Computed values

Formula	Symmetry	Method	Result
KThBr₅	Cmcm	r2SCAN+rVV10	m*_DOS (electrons) 26 m₀; effective DOS Nc (T = 300 K) 3.3e+21 per cm³; energy difference between the first and second conduction bands 0.00 eV; effective hole mass 5.0 m₀; mh* (DOS) 8.1 m₀; effective density of states at the valence band edge at 300 K 5.7e+20 per cm³
RbSb₂Se₄	P-1	r2SCAN+rVV10	m*_DOS (electrons) 1.3 m₀; effective DOS Nc (T = 300 K) 3.9e+19 per cm³; energy difference between the first and second conduction bands 0.14 eV; effective hole mass 0.96 m₀; mh* (DOS) 1.5 m₀; effective density of states at the valence band edge at 300 K 4.6e+19 per cm³
Li₂Sr₄Si₄ON₈	P4/mnc	DFT-r2SCAN	m*_DOS (electrons) 0.70 m₀; effective DOS Nc (T = 300 K) 1.5e+19 per cm³; energy difference between the first and second conduction bands 0.28 eV; effective hole mass 1.2 m₀; mh* (DOS) 3.2 m₀; effective density of states at the valence band edge at 300 K 1.5e+20 per cm³
K₂PdBi₂	Cmcm	r2SCAN+rVV10	m*_DOS (electrons) 0.74 m₀; effective DOS Nc (T = 300 K) 1.6e+19 per cm³; energy difference between the first and second conduction bands 0.26 eV; effective hole mass 1.9 m₀; mh* (DOS) 4.8 m₀; effective density of states at the valence band edge at 300 K 2.7e+20 per cm³
Rb₂Al₂Si₃O₁₀	Fdd2	DFT-r2SCAN	m*_DOS (electrons) 0.48 m₀; effective DOS Nc (T = 300 K) 8.3e+18 per cm³; energy difference between the first and second conduction bands 1.69 eV; effective hole mass 4.3 m₀; mh* (DOS) 4.2 m₀; effective density of states at the valence band edge at 300 K 2.1e+20 per cm³
Pu₂Ti₂O₇	C2/m	DFT-r2SCAN	m*_DOS (electrons) 6.4 m₀; effective DOS Nc (T = 300 K) 4.1e+20 per cm³; energy separation to the next conduction band of the same spin 0.03 eV; mh* (DOS) 22 m₀; effective density of states at the valence band edge at 300 K 2.5e+21 per cm³; energy separation to the next valence band of the same spin 0.02 eV
CeAcN₂I	P2₁/m	r2SCAN+rVV10	m*_DOS (electrons) 12 m₀; effective DOS Nc (T = 300 K) 1.1e+21 per cm³; energy difference between the first and second conduction bands 0.00 eV; effective hole mass 2.0 m₀; mh* (DOS) 5.2 m₀; effective density of states at the valence band edge at 300 K 3e+20 per cm³
Mg2B2O5	P-1	DFT-r2SCAN	m*_DOS (electrons) 0.49 m₀; effective DOS Nc (T = 300 K) 8.6e+18 per cm³; energy difference between the first and second conduction bands 1.26 eV; effective hole mass 5.1 m₀; mh* (DOS) 9.4 m₀; effective density of states at the valence band edge at 300 K 7.2e+20 per cm³
Cu₂BeSiSe₄	I-42m	DFT-r2SCAN	m*_DOS (electrons) 0.67 m₀; effective DOS Nc (T = 300 K) 1.4e+19 per cm³; energy difference between the first and second conduction bands 0.54 eV; effective hole mass 0.65 m₀; mh* (DOS) 1.4 m₀; effective density of states at the valence band edge at 300 K 4.2e+19 per cm³
Mn₉Fe₄O₂₄	Cm	r2SCAN+U	m*_DOS (electrons) 2.4 m₀; effective DOS Nc (T = 300 K) 9.6e+19 per cm³; energy separation to the next conduction band of the same spin 0.10 eV; energy separation to the opposite-spin conduction band minimum 0.07 eV; effective hole mass 3.0 m₀; mh* (DOS) 2.2 m₀
cubic elpasolite Rb₂NaHoF₆	-	DFT-r2SCAN	m*_DOS (electrons) 0.51 m₀; effective DOS Nc (T = 300 K) 9e+18 per cm³; energy difference between the first and second conduction bands 1.85 eV; effective hole mass 6.2 m₀; mh* (DOS) 20 m₀; effective density of states at the valence band edge at 300 K 2.3e+21 per cm³
PbMnInBr₅	C2/c	r2SCAN+U+rVV10	m*_DOS (electrons) 1.6 m₀; effective DOS Nc (T = 300 K) 5.1e+19 per cm³; energy separation to the next conduction band of the same spin 0.16 eV; effective hole mass 7.3 m₀; mh* (DOS) 8.1 m₀; effective density of states at the valence band edge at 300 K 5.8e+20 per cm³
Tl₂NiF₄	I4/mmm	r2SCAN+U	m*_DOS (electrons) 1.1 m₀; effective DOS Nc (T = 300 K) 2.8e+19 per cm³; energy separation to the next conduction band of the same spin 0.10 eV; effective hole mass 2.1 m₀; mh* (DOS) 3.6 m₀; effective density of states at the valence band edge at 300 K 1.7e+20 per cm³
C₁₀H₂₀F₂N₂O₂Si₂	P2₁/c	r2SCAN+rVV10	m*_DOS (electrons) 8.0 m₀; effective DOS Nc (T = 300 K) 5.6e+20 per cm³; energy difference between the first and second conduction bands 0.00 eV; effective hole mass 5.3 m₀; mh* (DOS) 6.7 m₀; effective density of states at the valence band edge at 300 K 4.4e+20 per cm³
Na6VF12	P-1	DFT-r2SCAN	m*_DOS (electrons) 19 m₀; effective DOS Nc (T = 300 K) 2.1e+21 per cm³; energy separation to the next conduction band of the same spin 0.32 eV; mh* (DOS) 25 m₀; effective density of states at the valence band edge at 300 K 3.1e+21 per cm³; energy separation to the next valence band of the same spin 0.03 eV
MgZn₂Se₃	Cc	DFT-r2SCAN	m*_DOS (electrons) 0.16 m₀; effective DOS Nc (T = 300 K) 1.6e+18 per cm³; energy difference between the first and second conduction bands 1.15 eV; effective hole mass 0.85 m₀; mh* (DOS) 2.1 m₀; effective density of states at the valence band edge at 300 K 7.6e+19 per cm³
AgSbOSe	P4/nmm	DFT-r2SCAN	m*_DOS (electrons) 0.20 m₀; effective DOS Nc (T = 300 K) 2.2e+18 per cm³; energy difference between the first and second conduction bands 0.21 eV; effective hole mass 0.34 m₀; mh* (DOS) 1.4 m₀; effective density of states at the valence band edge at 300 K 4.3e+19 per cm³
Li₂TlAsS₄	I-42m	DFT-r2SCAN	m*_DOS (electrons) 1.0 m₀; effective DOS Nc (T = 300 K) 2.6e+19 per cm³; energy difference between the first and second conduction bands 1.50 eV; effective hole mass 0.71 m₀; mh* (DOS) 3.9 m₀; effective density of states at the valence band edge at 300 K 2e+20 per cm³
Rb₂CrBr₂Cl₂	Cmce	r2SCAN+U+rVV10	m*_DOS (electrons) 4.6 m₀; effective DOS Nc (T = 300 K) 2.5e+20 per cm³; energy separation to the next conduction band of the same spin 0.00 eV; energy separation to the opposite-spin conduction band minimum 1.98 eV; effective hole mass 1.5 m₀; mh* (DOS) 4.4 m₀
RbP₇	Pbcm	r2SCAN+rVV10	m*_DOS (electrons) 2.5 m₀; effective DOS Nc (T = 300 K) 1e+20 per cm³; energy difference between the first and second conduction bands 0.00 eV; effective hole mass 0.85 m₀; mh* (DOS) 0.96 m₀; effective density of states at the valence band edge at 300 K 2.4e+19 per cm³
Rb₂InGaF₆	R-3	DFT-r2SCAN	m*_DOS (electrons) 1.1 m₀; effective DOS Nc (T = 300 K) 2.8e+19 per cm³; energy difference between the first and second conduction bands 1.14 eV; effective hole mass 2.2 m₀; mh* (DOS) 7.6 m₀; effective density of states at the valence band edge at 300 K 5.2e+20 per cm³
CaP₂O₆	C2/c	DFT-r2SCAN	m*_DOS (electrons) 0.53 m₀; effective DOS Nc (T = 300 K) 9.7e+18 per cm³; energy difference between the first and second conduction bands 1.43 eV; effective hole mass 3.2 m₀; mh* (DOS) 5.5 m₀; effective density of states at the valence band edge at 300 K 3.2e+20 per cm³
V₄S₉Br₄	P4/nmm	r2SCAN+rVV10	m*_DOS (electrons) 6.0 m₀; effective DOS Nc (T = 300 K) 3.7e+20 per cm³; energy separation to the next conduction band of the same spin 0.00 eV; effective hole mass 33 m₀; mh* (DOS) 13 m₀; effective density of states at the valence band edge at 300 K 1.2e+21 per cm³
Al₄GeS₄	Pa-3	DFT-r2SCAN	m*_DOS (electrons) 2.8 m₀; effective DOS Nc (T = 300 K) 1.2e+20 per cm³; energy difference between the first and second conduction bands 0.00 eV; effective hole mass 1.7 m₀; mh* (DOS) 3.3 m₀; effective density of states at the valence band edge at 300 K 1.5e+20 per cm³
Rb₂NpO₂Cl₄	C2/m	r2SCAN+rVV10	m*_DOS (electrons) 9.6 m₀; effective DOS Nc (T = 300 K) 7.4e+20 per cm³; energy separation to the next conduction band of the same spin 0.02 eV; energy separation to the opposite-spin conduction band minimum 0.47 eV; mh* (DOS) 26 m₀; effective density of states at the valence band edge at 300 K 3.3e+21 per cm³
Rb₂Er₂PaTe₆	C2/m	r2SCAN+rVV10	m*_DOS (electrons) 4.0 m₀; effective DOS Nc (T = 300 K) 2e+20 per cm³; energy separation to the next conduction band of the same spin 0.00 eV; energy separation to the opposite-spin conduction band minimum 0.12 eV; mh* (DOS) 16 m₀; effective density of states at the valence band edge at 300 K 1.6e+21 per cm³
BaCaCdSb₂	Cmc2₁	r2SCAN+rVV10	m*_DOS (electrons) 0.46 m₀; effective DOS Nc (T = 300 K) 7.9e+18 per cm³; energy difference between the first and second conduction bands 0.98 eV; effective hole mass 0.32 m₀; mh* (DOS) 0.39 m₀; effective density of states at the valence band edge at 300 K 6.1e+18 per cm³
CsPHSe₃	C2/m	r2SCAN+rVV10	m*_DOS (electrons) 0.84 m₀; effective DOS Nc (T = 300 K) 1.9e+19 per cm³; energy difference between the first and second conduction bands 0.10 eV; effective hole mass 0.93 m₀; mh* (DOS) 1.1 m₀; effective density of states at the valence band edge at 300 K 2.7e+19 per cm³
Li₂SrPuCl₈	P2/m	r2SCAN+rVV10	m*_DOS (electrons) 8.6 m₀; effective DOS Nc (T = 300 K) 6.4e+20 per cm³; energy separation to the next conduction band of the same spin 0.00 eV; energy separation to the opposite-spin conduction band minimum 1.19 eV; effective hole mass 4.5 m₀; mh* (DOS) 3.9 m₀
WMo2Se6	P-6m2	r2SCAN+rVV10	m*_DOS (electrons) 2.2 m₀; effective DOS Nc (T = 300 K) 8e+19 per cm³; energy difference between the first and second conduction bands 0.01 eV; effective hole mass 1.3 m₀; mh* (DOS) 1.2 m₀; effective density of states at the valence band edge at 300 K 3.2e+19 per cm³
In₃Sb₅O₁₂	I-43m	DFT-r2SCAN	m*_DOS (electrons) 1.2 m₀; effective DOS Nc (T = 300 K) 3.3e+19 per cm³; energy difference between the first and second conduction bands 0.79 eV; effective hole mass 4.3 m₀; mh* (DOS) 10 m₀; effective density of states at the valence band edge at 300 K 8.2e+20 per cm³
KLiI₂	Cmcm	r2SCAN+rVV10	m*_DOS (electrons) 0.34 m₀; effective DOS Nc (T = 300 K) 4.9e+18 per cm³; energy difference between the first and second conduction bands 0.85 eV; effective hole mass 1.2 m₀; mh* (DOS) 1.8 m₀; effective density of states at the valence band edge at 300 K 6.1e+19 per cm³